compound	symmetry	theory	result
MoTaN$_{2}$	Cmc2$_{1}$	PET-OMAD-S (machine-learned potential)	softest optical mode frequency at q = 0 (negative if unstable) 155.8 1/cm; directionally averaged linear coefficient of thermal expansion (CTE) at room temperature 5.686 ppm/°C; heat-capacity-weighted average of the mode Grüneisen parameters at room temperature 1.813; Cp (300 K) 77.80 J/(mol K); entropy at 298.15 K 72.20 J/(mol K)
Ta$_{3}$Rb$_{2}$S$_{6}$	Cmc2$_{1}$	r2SCAN	hull distance 0.0 meV/atom; E$_{coh}$ per atom 5.32 eV per atom; total DOS at the Fermi energy 0.29 per eV per atom; bare electronic specific heat coefficient γ 7.5 mJ/(mol K²); ρ$_{calc}$ 6.11 g cm⁻³; formation enthalpy with spin-orbit coupling -1.397 eV per atom
Zn$_{2}$Ag$_{2}$Ca	I4/mmm	r2SCAN	hull distance 58 meV/atom; E$_{coh}$ per atom 2.34 eV per atom; total DOS at the Fermi energy 0.43 per eV per atom; bare electronic specific heat coefficient γ 5.10 mJ/(mol K²); ρ$_{calc}$ 6.36 g cm⁻³
Sc4PS3	I4/mmm	r2SCAN	hull distance 0.0 meV/atom; E$_{coh}$ per atom 5.59 eV per atom; total DOS at the Fermi energy 0.40 per eV per atom; bare electronic specific heat coefficient γ 7.52 mJ/(mol K²); ρ$_{calc}$ 3.54 g cm⁻³
Cu$_{3}$Pt	Cmmm	r2SCAN	softest optical mode frequency at q = 0 (negative if unstable) 74.89 1/cm; directionally averaged linear coefficient of thermal expansion (CTE) at room temperature 12.27 ppm/°C; heat-capacity-weighted average of the mode Grüneisen parameters at room temperature 2.194; Cp (300 K) 98.04 J/(mol K); entropy at 298.15 K 139.52 J/(mol K)
Ga$_{11}$NiLa	C2/m	r2SCAN	hull distance 145 meV/atom; E$_{coh}$ per atom 3.24 eV per atom; total DOS at the Fermi energy 0.35 per eV per atom; bare electronic specific heat coefficient γ 10.8 mJ/(mol K²); ρ$_{calc}$ 6.90 g cm⁻³
Ti4WCu3	P4/mmm	PBEsol+DMFT	Sommerfeld coefficient γ 47.552 mJ/(mol K²)
PdSe	Fm$\bar{3}$m	PBEsol+DMFT	Sommerfeld coefficient γ 2.994 mJ/(mol K²)